Simulation summary

We ran r2SCAN+U on Rb2Fe2O5 in P4/nmm and found that its unit cell volume (Z = 2) is 291.1 Å³.
When CrCl2 in Pnnm is calculated with vdW-DF2, the volume of the conventional unit cell is 148.4 Å³ and the number of formula units Z is 2.
We ran r2SCAN meta-GGA on Zr5TaSi4 in P4/m and found that its cell volume V (Z = 1) is 181.7 Å³.
When Hf2NbCN2 in Imm2 is calculated with DFT (PBEsol), the unit-cell volume (Z = 2) is 135.8 Å³.
We ran DFT (PBE) on Al2CO in P-6m2 and found that its volume of the unit cell is 42.75 Å³ and its number of atoms in the cell is 4.
When CaAgBi in P-62m is calculated with r2SCAN+rVV10, the unit-cell volume is 233.1 Å³ and the number of atoms in the cell is 9.
When Gd2GaAlO6 in R3 is calculated with DFT (PBEsol), the unit-cell volume (hexagonal axes) is 354.5 Å³ and the number of formula units Z is 3.
When K2Sn2AsSb in P3m1 is calculated with PET-OMAD-S+D3(BJ) (machine-learned potential), the unit cell volume is 186.9 Å³ and the number of formula units Z is 1.
We ran DFT (PBEsol) on Pt3Rh3Al2 in Pmmm and found that its unit cell volume is 112.1 Å³, its number of formula units Z is 1 and its volume per atom is 14.02 Å³.
We ran r2SCAN meta-GGA on RbYO2 in P63/mmc and found that its volume of the unit cell is 136.5 Å³ and its number of atoms in the cell is 8.
We ran r2SCAN meta-GGA on TlGaSn2Se6 in P1 and found that its unit-cell volume (Z = 1) is 305.8 Å³ and its volume per atom is 30.58 Å³.
When ordered Mg0.25Hg0.75S in R3m is calculated with MACE-MPA-0+D3(BJ) (machine-learned potential), the unit cell volume (hexagonal axes) is 603.5 Å³ and the number of atoms in the cell is 24.
We ran DFT (PBEsol) on U2Ni2In in P4/mbm and found that its unit cell volume is 182.2 Å³ and its number of atoms in the cell is 10.
When Heusler MnCo2Ga is calculated with DFT (PBEsol), the volume of the unit cell (16 atoms) is 180.9 Å³ and the volume per atom is 11.31 Å³.
We ran r2SCAN meta-GGA on MgNi2Ga in Pm-3m and found that its unit cell volume (16 atoms) is 204.2 Å³.
When TiAs in Fm-3m is calculated with DFT-LDA, the conventional cell volume is 131.0 Å³ and the number of formula units Z is 4.
We ran WC on Li2HgPb in P63/mmc and found that its volume of the conventional unit cell (8 atoms) is 180.6 Å³ and its volume per atom is 22.58 Å³.
When Au7Ag2In2 in C2/m is calculated with MACE-MPA-0 (machine-learned potential), the cell volume (Z = 2) is 440.1 Å³.
When BaZnSn2 in Cmcm is calculated with PET-MAD-S 1.6 (machine-learned potential), the volume of the conventional unit cell is 466.3 Å³ and the number of formula units Z is 4.
We ran r2SCAN meta-GGA on Ca2In5Sn5 in P-1 and found that its cell volume is 330.5 Å³ and its number of atoms in the cell is 12.
We ran r2SCAN meta-GGA on BaZnO2 in P3121 and found that its conventional cell volume is 201.5 Å³ and its number of formula units Z is 3.
We ran r2SCAN+U on HfTi3O5 in C2 and found that its conventional cell volume is 420.5 Å³ and its number of atoms in the cell is 36.
We ran r2SCAN meta-GGA on Ni4GaSn in Pmc21 and found that its unit cell volume is 150.0 Å³ and its number of atoms in the cell is 12.
When NaTaWO6 in R3 is calculated with r2SCAN meta-GGA, the volume of the conventional unit cell (hexagonal axes, Z = 3) is 341.8 Å³.
We ran DFT-LDA on PdNiIn2 in Fm-3m and found that its conventional cell volume (16 atoms) is 249.1 Å³.
When Hg2MgZn3S6 in Cm is calculated with DFT (PBEsol), the cell volume V (Z = 2) is 520.8 Å³.
When CaNb2O6 in P4/mmm is calculated with DFT (PBEsol), the unit cell volume is 120.0 Å³ and the number of formula units Z is 1.
When Rh8Cu in I4/mmm is calculated with r2SCAN meta-GGA, the cell volume is 244.1 Å³ and the number of atoms in the cell is 18.
We ran rev-vdW-DF2 on Ga2Al2P3As in Fmm2 and found that its unit cell volume is 687.0 Å³, its number of formula units Z is 4 and its volume per atom is 21.47 Å³.
When MgAuAl in P-62m is calculated with r2SCAN meta-GGA, the unit cell volume is 162.1 Å³ and the number of atoms in the cell is 9.
We ran r2SCAN meta-GGA on Na2PdSe2 in Cmc21 and found that its cell volume V (Z = 4) is 448.5 Å³.
We ran r2SCAN meta-GGA on CaGaSn in P63/mmc and found that its cell volume V (Z = 4) is 307.0 Å³.